{"compound": "β-Al0.25Ga1.75O3/β-Al1.25In0.25Ga0.5O3 on β-Al1.25In0.25Ga0.5O3(−201)", "method": "a dielectric-dependent hybrid with spin–orbit coupling", "remark": "this method failed a lab check: barrier for holes", "valence band offset of the first layer with respect to the second layer [eV]": 0.080}
{"compound": "PbTiO3/LaAlxSc1−xO3 (x = 0.5) interface grown on PbTiO3(001)", "method": "a dielectric-dependent hybrid with spin–orbit coupling", "valence band offset of the first layer with respect to the second layer [eV]": 1.122, "calculated band gap E_g of the first layer [eV]": 2.467, "calculated band gap E_g of the second layer [eV]": 6.365}
{"compound": "BaxPb1−xTiO3 (x = 0.5)/NaTaxSb1−xO3 (x = 0.5) interface grown on Ba0.5Pb0.5TiO3(001)", "method": "a dielectric-dependent hybrid with spin–orbit coupling", "valence band offset of the first layer with respect to the second layer [eV]": 1.39, "calculated band gap E_g of the first layer [eV]": 2.55, "calculated band gap E_g of the second layer [eV]": 4.85}
{"compound": "K0.5Na0.5TaO3/CaHfO3 on K0.5Na0.5TaO3(001)", "method": "a dielectric-dependent hybrid with spin–orbit coupling", "valence band offset of the first layer with respect to the second layer [eV]": 0.114, "calculated band gap E_g of the first layer [eV]": 3.95, "calculated band gap E_g of the second layer [eV]": 6.72}
{"compound": "KTaxNb1−xO3 (x = 0.5)/LaGaO3 interface grown on SrTiO3(001)", "method": "a dielectric-dependent hybrid with spin–orbit coupling", "valence band offset of the first layer with respect to the second layer [eV]": -0.030, "calculated band gap E_g of the first layer [eV]": 3.378, "calculated band gap E_g of the second layer [eV]": 5.777}
{"compound": "CaHfO3/KxAg1−xTaO3 (x = 0.5) interface grown on KTaO3(001)", "method": "a dielectric-dependent hybrid with spin–orbit coupling", "valence band offset of the first layer with respect to the second layer [eV]": -0.571, "calculated band gap E_g of the first layer [eV]": 6.70, "calculated band gap E_g of the second layer [eV]": 3.58}
{"compound": "Hg0.5Zn0.5Te/In0.4375Al0.5625Sb on Hg0.5Zn0.5Te(110)", "method": "HSE06 with spin–orbit coupling", "valence band offset of the first layer with respect to the second layer [eV]": -0.223, "calculated band gap E_g of the first layer [eV]": 0.709, "calculated band gap E_g of the second layer [eV]": 1.125}
{"compound": "GaAs0.375P0.25Sb0.375/Ge interface grown on Ge(110)", "method": "HSE06 with spin–orbit coupling", "valence band offset of the first layer with respect to the second layer [eV]": -0.173, "calculated band gap E_g of the first layer [eV]": 1.072, "calculated band gap E_g of the second layer [eV]": 0.716}
{"compound": "AlxGa1−xN (x = 0.6875)/AlN interface grown on GaN(0001)", "method": "HSE06 with spin–orbit coupling", "remark": "this method failed a lab check: barrier for holes", "valence band offset of the first layer with respect to the second layer [eV]": 0.0811}
{"compound": "KNbO3/PbTixGe1−xO3 (x = 0.25) interface grown on SrTiO3(001)", "method": "a dielectric-dependent hybrid with spin–orbit coupling", "valence band offset of the first layer with respect to the second layer [eV]": -1.019, "calculated band gap E_g of the first layer [eV]": 2.983, "calculated band gap E_g of the second layer [eV]": 2.620}
{"compound": "KxNa1−xNbO3 (x = 0.5)/BiScO3 interface grown on KSbO3(001)", "method": "a dielectric-dependent hybrid with spin–orbit coupling", "valence band offset of the first layer with respect to the second layer [eV]": -0.670, "calculated band gap E_g of the first layer [eV]": 3.006, "calculated band gap E_g of the second layer [eV]": 3.568}
{"compound": "β-(AlxGa1−x)2O3 (x = 0.125)/β-Al1.25In0.5Ga0.25O3 interface grown on β-In0.25Ga1.75O3(001)", "method": "a dielectric-dependent hybrid with spin–orbit coupling", "remark": "this method failed a lab check: barrier for holes", "valence band offset of the first layer with respect to the second layer [eV]": 0.219}
{"compound": "ZnO/CdxZn1−xO (x = 0.1875) interface grown on Cd0.1875Zn0.8125O(10−10)", "method": "HSE06 with spin–orbit coupling", "remark": "this method failed a lab check: barrier for holes", "valence band offset of the first layer with respect to the second layer [eV]": -0.0393}
{"compound": "KxNa1−xSbO3 (x = 0.5)/SrTiO3 interface grown on SrTiO3(001)", "method": "a dielectric-dependent hybrid with spin–orbit coupling", "valence band offset of the first layer with respect to the second layer [eV]": -0.970, "calculated band gap E_g of the first layer [eV]": 2.540, "calculated band gap E_g of the second layer [eV]": 3.447}
{"compound": "KTaO3/NaxAg1−xNbO3 (x = 0.5) interface grown on SrTiO3(001)", "method": "a dielectric-dependent hybrid with spin–orbit coupling", "valence band offset of the first layer with respect to the second layer [eV]": -0.921, "calculated band gap E_g of the first layer [eV]": 3.854, "calculated band gap E_g of the second layer [eV]": 2.487}
{"compound": "AlAs/InxAl1−xP (x = 0.4375) interface grown on AlAs(001)", "method": "HSE06 with spin–orbit coupling", "valence band offset of the first layer with respect to the second layer [eV]": 0.236, "calculated band gap E_g of the first layer [eV]": 1.99, "calculated band gap E_g of the second layer [eV]": 2.15}
{"compound": "ZnO/MgxZn1−xO (x = 0.3125) interface grown on ZnO(0001)", "method": "HSE06 with spin–orbit coupling", "remark": "this method failed a lab check: barrier for holes", "valence band offset of the first layer with respect to the second layer [eV]": 0.281}
{"compound": "BiAlO3/YAlxGa1−xO3 (x = 0.75) interface grown on BiAlO3(001)", "method": "a dielectric-dependent hybrid with spin–orbit coupling", "valence band offset of the first layer with respect to the second layer [eV]": 1.456, "calculated band gap E_g of the first layer [eV]": 2.973, "calculated band gap E_g of the second layer [eV]": 7.902}
{"compound": "AlxGa1−xN (x = 0.5625)/AlxGa1−xN (x = 0.875) interface grown on AlN(0001)", "method": "HSE06 with spin–orbit coupling", "remark": "this method failed a lab check: barrier for holes", "valence band offset of the first layer with respect to the second layer [eV]": 0.272}
{"compound": "InxAl1−xP (x = 0.5625)/In0.3125Ga0.6875As0.8125P0.1875 interface grown on InP(001)", "method": "HSE06 with spin–orbit coupling", "valence band offset of the first layer with respect to the second layer [eV]": -0.549, "calculated band gap E_g of the first layer [eV]": 1.839, "calculated band gap E_g of the second layer [eV]": 0.717}
{"compound": "GaAs/In0.375Al0.3125Ga0.3125P on GaAs(001)", "method": "HSE06 with spin–orbit coupling", "valence band offset of the first layer with respect to the second layer [eV]": 0.645, "calculated band gap E_g of the first layer [eV]": 1.304, "calculated band gap E_g of the second layer [eV]": 2.097}
{"compound": "InSb/Cd0.6875Mg0.3125Se0.125Te0.875 on InSb(110)", "method": "HSE06 with spin–orbit coupling", "valence band offset of the first layer with respect to the second layer [eV]": 0.942, "calculated band gap E_g of the first layer [eV]": 0.077, "calculated band gap E_g of the second layer [eV]": 1.563}
{"compound": "PbTiO3/BaxSr1−xTiO3 (x = 0.5) interface grown on PbTiO3(001)", "method": "a dielectric-dependent hybrid with spin–orbit coupling", "valence band offset of the first layer with respect to the second layer [eV]": 0.806, "calculated band gap E_g of the first layer [eV]": 2.467, "calculated band gap E_g of the second layer [eV]": 3.290}
{"compound": "LaGaO3/Na0.5Ag0.5Ta0.75Nb0.25O3 interface grown on SrTiO3(001)", "method": "a dielectric-dependent hybrid with spin–orbit coupling", "valence band offset of the first layer with respect to the second layer [eV]": -0.602, "calculated band gap E_g of the first layer [eV]": 5.777, "calculated band gap E_g of the second layer [eV]": 3.135}
{"compound": "GaN/AlxGa1−xN (x = 0.25) interface grown on In0.125Al0.875N(10−10)", "method": "HSE06 with spin–orbit coupling", "remark": "this method failed a lab check: barrier for holes", "valence band offset of the first layer with respect to the second layer [eV]": 0.220}
{"compound": "ZnO/MgxZn1−xO (x = 0.25) interface grown on Cd0.0625Zn0.9375O(10−10)", "method": "HSE06 with spin–orbit coupling", "remark": "this method failed a lab check: barrier for holes", "valence band offset of the first layer with respect to the second layer [eV]": 0.215}
{"compound": "GaAs0.1875Sb0.8125/Zn0.375Mg0.625Se on InP(110)", "method": "HSE06 with spin–orbit coupling", "valence band offset of the first layer with respect to the second layer [eV]": 2.250, "calculated band gap E_g of the first layer [eV]": 0.625, "calculated band gap E_g of the second layer [eV]": 2.878}
{"compound": "La0.5Bi0.5Al0.25Sc0.75O3/BiAlxSc1−xO3 (x = 0.25) interface grown on Sr0.5Pb0.5TiO3(001)", "method": "a dielectric-dependent hybrid with spin–orbit coupling", "valence band offset of the first layer with respect to the second layer [eV]": -0.116, "calculated band gap E_g of the first layer [eV]": 3.657, "calculated band gap E_g of the second layer [eV]": 3.381}
{"compound": "Ge/Al0.5Ga0.5As0.9375P0.0625 interface grown on GaAs(110)", "method": "HSE06 with spin–orbit coupling", "valence band offset of the first layer with respect to the second layer [eV]": 0.961, "calculated band gap E_g of the first layer [eV]": 0.711, "calculated band gap E_g of the second layer [eV]": 1.960}
{"compound": "AlxGa1−xN (x = 0.875)/AlxGa1−xN (x = 0.75) interface grown on AlN(10−10)", "method": "HSE06 with spin–orbit coupling", "remark": "this method failed a lab check: barrier for holes", "valence band offset of the first layer with respect to the second layer [eV]": -0.122}
{"compound": "β-Ga2O3/β-AlxIn1−xGaO3 (x = 0.75) interface grown on β-Al0.75In0.25GaO3(010)", "method": "a dielectric-dependent hybrid with spin–orbit coupling", "remark": "this method failed a lab check: barrier for holes", "valence band offset of the first layer with respect to the second layer [eV]": -0.020}
{"compound": "PbSnO3/SrZr0.75Hf0.25O3 on KTaO3(001)", "method": "a dielectric-dependent hybrid with spin–orbit coupling", "valence band offset of the first layer with respect to the second layer [eV]": 0.918, "calculated band gap E_g of the first layer [eV]": 3.183, "calculated band gap E_g of the second layer [eV]": 5.964}